1. YTiAs in I4/mmm: r²SCAN (remark: With all its spins parallel, the crystal lies 28 meV per spin above this order in r2SCAN, which is far more than in the model. So its spins don't follow the model, and none of these values can be relied on) Curie Weiss temperature -24 K
2. TlSrMnCl₆ in P3̄: r²SCAN+U+rVV10 Curie Weiss temperature -48 K